monoclinic Ca2F8SnZn (P2/m)
functional: r²SCAN
electron mass (at 9° from a): 0.58 m_e
electron mass (at 9° from the normal to the ab plane): 0.70 m_e
electron mass (along b): 1.1 m_e

Li3Y2MnS6 (P-1)
functional: r²SCAN
electron mass (at 7° from [10−1]): 0.88 m_e
electron mass (at 13° from [111]): 1.1 m_e
electron mass (at 16° from [1−11]): 7.4 m_e

monoclinic Ca2MgO6Po (P2_1/c)
functional: r²SCAN
electron mass (along b): 0.66 m_e
electron mass (at 3° from the normal to the ab plane): 0.83 m_e
electron mass (at 3° from a): 0.93 m_e

triclinic CrHLiO5P (P-1)
functional: r2SCAN+U
electron mass (at 3° from c): 1.4 m_e
electron mass (at 29° from the normal to the ac plane): 6.8 m_e
electron mass (at 10° from [1−10]): 14 m_e

monoclinic Co3H2NaO12P3 (C2/c)
functional: r2SCAN+U
electron mass (along c): 48 m_e

aluminum phosphate-11 (Ima2)
functional: r²SCAN
electron mass (along c): 0.59 m_e
electron mass (along b): 0.63 m_e
electron mass (along a): 0.66 m_e

triclinic Ag2BaCeCl8 (P-1)
functional: r2SCAN+rVV10
electron mass (along a): 8.3 m_e

triclinic C6H10N4O (P-1)
functional: r2SCAN+rVV10
electron mass (at 28° from the normal to the bc plane): 4.6 m_e
electron mass (at 13° from [011]): 12 m_e
electron mass (at 21° from the normal to the ab plane): 30 m_e

trigonal C2PtRb2 (P-3m1)
functional: r²SCAN
electron mass (in the ab plane): 0.94 m_e
electron mass (along c): 0.14 m_e

orthorhombic CuF6FrGa (Imma)
functional: r²SCAN
electron mass (along a): 4.8 m_e
electron mass (along b): 41 m_e
electron mass (along c): 46 m_e

NaCrVO5 (C2/c)
functional: r2SCAN+U
electron mass (along c): 0.11 m_e
electron mass (normal to the bc plane): 7.6 m_e
electron mass (along b): 13 m_e

Na8Cu5O10 (Cm)
functional: r²SCAN
electron mass (along b): 0.58 m_e
electron mass (at 3° from c): 2.3 m_e
electron mass (at 3° from the normal to the bc plane): 12 m_e

rhombohedral GaI6In2Pu (R3)
functional: r2SCAN+rVV10
electron mass (in the ab plane): 10 m_e
electron mass (along c): 9.2 m_e

ScOF (P41212)
functional: r²SCAN
electron mass (in the ab plane): 2.7 m_e
electron mass (along c): 1.2 m_e

monoclinic Cr3Cs3NdO12 (C2/c)
functional: r²SCAN
electron mass (along c): 35 m_e
electron mass (along b): 39 m_e

C6H6O2S (P21/c)
functional: r2SCAN+rVV10
electron mass (at 2° from a): 1.8 m_e
electron mass (along b): 9.2 m_e
electron mass (at 2° from the normal to the ab plane): 22 m_e

Ag3Zr2F14 (P-1)
functional: r²SCAN
electron mass (along [1−10]): 1.9 m_e
electron mass (along [110]): 18 m_e

monoclinic AcCs2NpSe4 (P2/m)
functional: r2SCAN+rVV10
electron mass (along b): 0.41 m_e
electron mass (at 7° from a): 0.48 m_e
electron mass (at 7° from the normal to the ab plane): 0.68 m_e

Ag2CuPO4 (P1)
functional: r²SCAN
electron mass (at 31° from the normal to the bc plane): 0.49 m_e
electron mass (at 26° from b): 1.2 m_e
electron mass (at 25° from c): 2.1 m_e

monoclinic CrPaS4 (C2/c)
functional: r²SCAN
electron mass (at 15° from the normal to the bc plane): 1.9 m_e
electron mass (along b): 4.1 m_e
electron mass (at 15° from c): 10 m_e

trigonal AsCdCl6Cs (P312)
functional: r2SCAN+rVV10
electron mass (in the ab plane): 2.3 m_e
electron mass (along c): 2.2 m_e

triclinic AuI6Pu (P-1)
functional: r2SCAN+rVV10
electron mass (at 3° from [110]): 0.29 m_e
electron mass (at 18° from the normal to the ab plane): 1.3 m_e
electron mass (at 23° from [1−11]): 26 m_e

monoclinic Ag2PuRb2Se4 (C2/m)
functional: r2SCAN+rVV10
electron mass (along b): 2.9 m_e
electron mass (along a): 9.9 m_e

monoclinic K2LaSbTe4 (P2/m)
functional: r2SCAN+rVV10
electron mass (along b): 0.15 m_e
electron mass (at 6° from a): 0.41 m_e
electron mass (at 6° from the normal to the ab plane): 0.67 m_e

RbKV2Br8 (R-3)
functional: r2SCAN+U+rVV10
electron mass (in the ab plane): 13 m_e
electron mass (along c): 15 m_e

α-copper(II) orthovanadate (P-1)
functional: r²SCAN
electron mass (at 45° from b): 7.0 m_e
electron mass (at 18° from the normal to the ac plane): 10 m_e
electron mass (at 42° from the normal to the ab plane): 28 m_e

ZnNiCr4O8 (Cm)
functional: r2SCAN+U
electron mass (at 2° from a): 7.7 m_e
electron mass (along b): 16 m_e

tetragonal AcBiLaN (P4/nmm)
functional: r2SCAN+rVV10
electron mass (in the ab plane): 0.19 m_e
electron mass (along c): 6.2 m_e

monoclinic Cs3KNp2Te6 (C2/m)
functional: r2SCAN+rVV10
electron mass (along b): 21 m_e
electron mass (at 3° from a): 36 m_e

tetragonal Cs2H7KMg2 (I4/mmm)
functional: r²SCAN
electron mass (in the ab plane): 0.72 m_e
electron mass (along c): 5.7 m_e

tetragonal BaLa2S5Zn (I4/mcm)
functional: r²SCAN
electron mass (in the ab plane): 0.47 m_e
electron mass (along c): 1.1 m_e

rhombohedral Al2As2O7Yb (R32)
functional: r²SCAN
electron mass (in the ab plane): 1.0 m_e
electron mass (along c): 26 m_e